Computed values

We ran hybrid DFT (HSE06) on Cs₂WBr₆ (#225) and found that its calculated smallest valence-to-conduction band separation at the same k-point is 1.35 eV.